SiS2 (Pna2_1, No. 33), 600 K
functional: r²SCAN
cutoff frequency for 50% of the phonon heat transport in 100 nm grains: 71 cm-1
cutoff frequency for 90% of the phonon heat transport in 100 nm grains: 231 cm-1

Sr3SnF2 (Cmcm, No. 63), at 1 gigapascals
functional: HSE06
calculated smallest valence-to-conduction band gap at the same k-point: 1.514 eV
median photon energy of the optical transitions: 2.690 eV

Sc3ZrZn2 (P4/mmm, No. 123)
functional: r²SCAN
11 component of the elastic stiffness tensor in Voigt notation: 118 GPa
12 component of the elastic stiffness tensor in Voigt notation: 51.3 GPa
13 component of the elastic stiffness tensor in Voigt notation: 64.5 GPa
33 component of the elastic stiffness tensor in Voigt notation: 97.0 GPa
44 component of the elastic stiffness tensor in Voigt notation: 68.7 GPa
66 component of the elastic stiffness tensor in Voigt notation: 52.0 GPa

GaAl3N2As2 (P3m1, No. 156), neutral As vacancy (next to 4 Al), vs. pure elements, 32 atoms/cell
functional: PET-OMat-S (machine-learned potential)
energy of formation: 1.4 eV

B2PAs (Pmc21), +2.4% biaxial strain in the (001) plane
functional: r²SCAN
lowest optical phonon frequency at Γ (imaginary shown as negative): 144.9 cm-1

monoclinic InSe, In vacancy
functional: HSE06
remark: further charges may be stable
(3−/2−) charge transition level above the VBM: 1.06 eV
(3−/2−) charge transition level below the CBM: 0.51 eV

YScSn (P4/nmm, No. 129)
functional: r²SCAN
real part of the dielectric function at 633 nm: 3.3
imaginary permittivity ε″ at 633 nm: 20

ML MoSi2N4/magnesium(10-10) interface
functional: r2SCAN+rVV10
ideal work of separation (unrelaxed): 0.243 J/m²
interfacial spacing: 3.392 angstrom
work function Φ of the contact: 3.679 eV
VL shift on addition of the two-dimensional layer: -0.131 eV

Cu2RhF6 (Pnnm, No. 58)
functional: r²SCAN
site-resolved magnetic moment (Cu): 0.45 Bohr magnetons
site-resolved magnetic moment (Rh): -0.05 Bohr magnetons

Ag2GeO3 (P2_12_12_1, No. 19)
functional: HSE06 + spin-orbit coupling
intrinsic S at 900 K: -617 μV/K

Ta5VMo4 (110) (P4/mmm, No. 123), slab thickness = 4.5 Å
functional: PBEsol
remark: doubtful
density of electronic states g(E) within roughly 0.2 eV on either side of the Fermi level: 1.330 states/eV per atom

SrCuAlSi2S7 (P3_1, No. 144)
functional: r²SCAN
shear modulus: 16 GPa
Young's modulus: 42 GPa

AgBi2CuO2Se2 (P-4m2, No. 115)
functional: HSE06 + spin-orbit coupling
ratio of electrical conductivity to relaxation time at 600 K without doping: 0.0023 ×10¹⁸ per Ω m s
ratio of electrical conductivity to relaxation time at 900 K without doping: 0.067 ×10¹⁸ per Ω m s

Y2Pd3Cu2 (C2/m)
functional: r²SCAN
formation enthalpy: -0.6 eV per atom

tetragonal LaOF, C-for-O substitution
functional: r2SCAN with HSE06 band edges
(2+/4+) charge transition level above the VBM: 2.63 eV
(2+/4+) charge transition level below the CBM: 3.73 eV
(1+/2+) charge transition level above the VBM: 2.88 eV
(1+/2+) charge transition level below the CBM: 3.48 eV
(2−/1−) charge transition level above the VBM: 3.87 eV
(2−/1−) charge transition level below the CBM: 2.49 eV

TaW (Imma, No. 74)
functional: r²SCAN
Ta 5d PDOS per atom integrated over occupied states: 4.0
centre of gravity of the occupied Ta 5d states with respect to the Fermi energy: -2.18 eV
W 5d PDOS per atom integrated over occupied states: 5.0
centre of gravity of the occupied W 5d states with respect to the Fermi energy: -2.20 eV

Pu4PS3 (I4/mmm, No. 139)
functional: HSE06
calculated energy band gap: 0.0 eV

Rh2In3, (0001) film, about 11 Å thick
functional: PBEsol
lattice parameter along the a axis: 4.465 angstrom
average nearest-neighbor distance: 2.716 angstrom
separation of the outermost nuclei along the surface normal: 9.293 angstrom

HfTiMoPt (P4mm, No. 99)
functional: PBEsol
remark: without LO-TO splitting
ω_max(Γ): 285 cm-1

CsGdSeS (P63mc)
functional: HSE06
calculated smallest direct band-gap energy E_g,dir: 2.80 eV

Sr9In3O2 (P-3m1)
functional: r²SCAN
slope of ln(magnetic moment) vs. ln(volume): 0.31
bulk modulus of elasticity: 32.3 GPa

quadruple perovskite DyCu3Fe4O12 (Im-3)
functional: r2SCAN+U
remark: 4f levels left out
E above hull: 24 meV atom⁻¹
mass density: 6.40 g/cm³
total moment (4f moments not included): 0.00 μB per formula unit

BiTe2 (C2/m, No. 12), electron transport
functional: HSE06 + spin-orbit coupling
Seebeck coefficient (1e+18 cm⁻³ doping, 300 K): -247 μV/K
Seebeck coefficient (1e+19 cm⁻³ doping, 300 K): -119 μV/K
Seebeck coefficient (1e+20 cm⁻³ doping, 300 K): -72 μV/K
Seebeck coefficient (1e+21 cm⁻³ doping, 300 K): -24 μV/K

OsGaTl (I4mm)
functional: r²SCAN
remark: doubtful
unit-cell edge length c: 9.828 angstrom
⟨d_NN⟩ (Tl site, 10-fold coordination): 3.038 angstrom

Eu(OH)Br·2H2O (P4/nmm, No. 129)
functional: r2SCAN+rVV10
average electron effective mass: 0.43 m₀

Rb2KMnF6 (I4/m)
functional: r2SCAN+U
Θ_CW: 0.002 K

K2Na2ThSe4 (C2/m, No. 12)
functional: r2SCAN+rVV10
K 3p PDOS per atom integrated over occupied states: 6.0
potassium 3p band centre (filled states only, valence band top at zero): -13.09 eV
Th 6d PDOS per atom integrated over occupied states: 2.2
Th 5f PDOS per atom integrated over occupied states: 0.6
thorium 5f band centre (filled states only, valence band top at zero): -0.70 eV
Se 4p PDOS per atom integrated over occupied states: 5.0

Mg2ZrS4 (P4_122, No. 91)
functional: r²SCAN
first-order pressure coefficient of the electronic gap: -14.3 meV/GPa
calculated ∂E_g/∂(ln V): 1.02 eV
calculated direct-gap volume deformation potential a_V: 1.02 eV
bulk modulus of elasticity: 71.1 GPa

CaRh2GaP (I4mm)
functional: r²SCAN
Rh–P nearest-neighbor distance: 2.32 angstrom
Rh–Ga nearest-neighbor distance: 2.48 angstrom
Ca–Ga nearest-neighbor distance: 3.14 angstrom

Li5NbO5 (C2/c, No. 15)
functional: r²SCAN
11 component of the elastic stiffness tensor in Voigt notation: 183 GPa
12 component of the elastic stiffness tensor in Voigt notation: 61.3 GPa
13 component of the elastic stiffness tensor in Voigt notation: 29.8 GPa
22 component of the elastic stiffness tensor in Voigt notation: 112 GPa
23 component of the elastic stiffness tensor in Voigt notation: 61.8 GPa
33 component of the elastic stiffness tensor in Voigt notation: 140 GPa

Hf4PdC3 (R-3m, No. 166)
functional: r²SCAN
EFG V_zz (Pd): 1.80 ×10²¹ V/m²
η of the EFG at Pd: 0.00
magnitude of C_Q(Pd): 28.7 MHz
maximum palladium nuclear quadrupole resonance (NQR) frequency: 8.60 MHz

Li2Au2Ni (Pmmn, No. 59), superlattice with 2/2 periodicity
functional: r²SCAN
remark: doubtful: the average over energy may be far from the value at the Fermi level itself, and can even change the other way
density of electronic states g(E) within roughly 0.4 eV on either side of the Fermi level: 0.449 states/eV per atom